We ran r²SCAN on cubic Sn$_{6}$SiO$_{8}$ (F-43m, cubic) (+1.12% shear, axes [110] and [001]) (remark: doubtful: the cells may differ in a second way, such as a distortion that only some of them made, so their differences needn't come from the stated change) and found that its directionally averaged long-wavelength refractive index is 2.221.